First-principles data

MgBeSi$_2$As$_4$ in I$\bar{4}$, no. 82, -2% biaxial strain in the (001) plane by hybrid DFT (HSE06) → strain normal to the (001) plane 1.844 %